1. HgInAsSe (R3m), Se-on-As antisite (Se_{As}): HSE E(1+/0) - E_VBM 0.20 eV, E_CBM - E(1+/0) 0.00 eV
2. Ag2PdAuCl6 (P1): r2SCAN+rVV10 atomic volume 24 Å^3/atom